[r²SCAN with HSE06 band edges] sulvanite-type Cu₃VSe₄, bromine at the selenium position: unpaired electron count at charge +1 = 0.00, unpaired electron count at charge 0 = 1, unpaired electron count at charge -1 = 2
[r2SCAN] (001)-oriented Co₅Al₄Si surface (P4/mmm, no. 123), top layer Al, then Co, Al, Co, Al and Co: vacuum work function = 3.69 eV
[HSE06] TlBiTe₂ (R3̄m, no. 166), interstitial thallium: trap level E_t − E_v (1+/0) = 0.67 eV, trap depth E_c − E_t (1+/0) = 0.00 eV
[r²SCAN+rVV10] PbNpBr₆ (R3̄, no. 148): effective density of states in the valence band at 300 K = 1.7e+20 cm^-3, valence-band separation E_v1 − E_v2 within the VBM spin channel = 0.06 eV, energy spacing ΔE between the α- and β-spin valence-band tops = 0.32 eV